Computed values

[r²SCAN] In2Ti6O (C2/m), (1 0 0) surface plane, top layer TiIn, then 2 Ti: local moment on the titanium atoms nearest the surface = 0.12 μ_B
[r²SCAN] gadolinium titanate (Gd2Ti2O7) (C2/m), (1 1 1) surface plane, top layer O, then GdO: local moment on the gadolinium atoms nearest the surface = 6.82 μ_B